Simulation summary

Q: What does PBE+U give for Cd3V4LiO12 (R-3)?
A: The cell volume (hexagonal axes, 60 atoms) is 663.6 Å³.

Q: What does DFT-PBE give for Al2Tl3Mn (P321)?
A: The cell volume is 277.3 Å³, the number of atoms in the cell is 12 and the volume per atom is 23.11 Å³.

Task: estimate the DFT-PBE result for Ta3ZrC4 (P2_1/m).
Answer: cell volume 185.6 Å³ and number of formula units Z 2

Task: estimate the DFT (r2SCAN) result for AlGa2La (C2/m).
Answer: cell volume 347.8 Å³, number of formula units Z 4 and volume per atom 21.74 Å³

Task: estimate the DFT-PBEsol result for TiZrCuS4 (Imma).
Answer: cell volume (Z = 4) 513.0 Å³

Task: estimate the PET-OMat-S (machine-learned potential) result for Rb2SBr4 (I4/mmm).
Answer: cell volume 562.5 Å³, number of atoms in the cell 14 and volume per atom 40.18 Å³

Q: What does SevenNet-0 (machine-learned potential) give for Pt10TiTa (Pmmm)?
A: The cell volume (Z = 1) is 189.5 Å³.

Q: What does PET-OMAD-S (machine-learned potential) give for AlGaNAs (Pmm2)?
A: The cell volume (Z = 1) is 64.22 Å³.

Q: What does DFT (r2SCAN) give for WRb2CsO3F3 (R3)?
A: The cell volume (hexagonal axes) is 589.9 Å³ and the number of atoms in the cell is 30.

Q: What does DFT (r2SCAN) give for ordered W0.5Mo0.5O3 (P1)?
A: The cell volume is 360.5 Å³ and the number of atoms in the cell is 24.

Q: What does DFT-PBEsol give for ZnMg2CdTe4 (Pmm2)?
A: The cell volume is 255.9 Å³ and the number of formula units Z is 1.

Q: What does DFT-PBE give for CaTe2 (Pa-3)?
A: The cell volume is 438.8 Å³ and the number of atoms in the cell is 12.

Q: What does PET-MAD-S 1.6 (machine-learned potential) give for ZnCuScMg (P-43m)?
A: The cell volume is 272.7 Å³ and the number of formula units Z is 4.

Q: What does r²SCAN+U give for TiMnO4 (Cmmm)?
A: The cell volume (12 atoms) is 118.4 Å³ and the volume per atom is 9.870 Å³.

Task: estimate the MACE-MPA-0 (machine-learned potential) result for Ni4PtCu2Fe (P4mm).
Answer: cell volume (8 atoms) 96.16 Å³

Q: What does DFT (r2SCAN) give for Pd12NiFe3 (P4/mmm)?
A: The cell volume is 229.1 Å³ and the number of atoms in the cell is 16.

Q: What does DFT-PBE give for RhSi (Pnma)?
A: The cell volume is 111.3 Å³ and the number of atoms in the cell is 8.

Task: estimate the PET-OMAD-S (machine-learned potential) result for sphalerite (ZnS).
Answer: cell volume (8 atoms) 153.8 Å³

Task: estimate the rVV10 result for SnGeSe2 (Pmn21).
Answer: cell volume 215.6 Å³ and number of formula units Z 2

Q: What does vdW-DF-cx give for CdZn2CuSc3Si2 (Amm2)?
A: The cell volume (Z = 2) is 300.2 Å³.

Q: What does DFT (r2SCAN) give for In4AlGaP2Bi4 (C222)?
A: The cell volume (24 atoms) is 762.6 Å³.

Q: What does DFT-PBE give for sinoite (Si2N2O)?
A: The cell volume is 241.9 Å³ and the number of atoms in the cell is 20.

Task: estimate the PET-MAD-S 1.6 (machine-learned potential) result for In4Sb3As (I-42m).
Answer: cell volume 420.9 Å³ and number of formula units Z 2

Task: estimate the hybrid DFT (HSE06) result for ZnCuHf4N2 (P-6m2).
Answer: cell volume (8 atoms) 123.8 Å³

Task: estimate the optB88-vdW result for Ni2Co3Fe3 (Pmmm).
Answer: cell volume 89.30 Å³ and number of formula units Z 1

Task: estimate the DFT (r2SCAN) result for LiHS (Pmc21).
Answer: cell volume (Z = 4) 186.9 Å³ and volume per atom 15.57 Å³

Q: What does DFT-PBE give for B1 RbI?
A: The cell volume (8 atoms) is 420.6 Å³.

Task: estimate the HSE06+D3 result for Ga4SiSb2Te (I-42m).
Answer: cell volume (Z = 2) 420.2 Å³

Task: estimate the DFT-PBEsol result for AgAuCu4I4Br4 (Imm2).
Answer: cell volume 801.5 Å³ and number of atoms in the cell 28

Task: estimate the DFT-PBEsol result for Pb3LaTa3O12 (R3m).
Answer: cell volume (hexagonal axes, Z = 3) 749.2 Å³

Q: What does r²SCAN+D3(BJ)-ATM give for Hg8S6TeSe (Pm)?
A: The cell volume is 435.2 Å³, the number of formula units Z is 1 and the volume per atom is 27.20 Å³.

Task: estimate the PBEsol+D3(BJ) result for Mg4S2SeTe (Pm).
Answer: cell volume 203.3 Å³ and number of formula units Z 1